First-principles data

compound	symmetry	theory	result
Pt₂AgSe₃	P3̄m1	PET-OMat-S+D3(BJ) (machine-learned potential)	volume of the conventional unit cell (12 atoms) 239.0 Å³
beryllium carbonate (BeCO₃)	P2₁/c	r2SCAN+rVV10	volume of the conventional unit cell (Z = 4) 183.0 Å³
lanthanum tantalate (LaTaO₄)	P4̄m2	DFT-LDA	volume of the unit cell 71.82 Å³; number of atoms in the cell 6; volume per atom 11.97 Å³
Mg₂Sb₂O₇	C2/m	r2SCAN+D3(BJ)-ATM	unit cell volume 296.9 Å³; number of atoms in the cell 22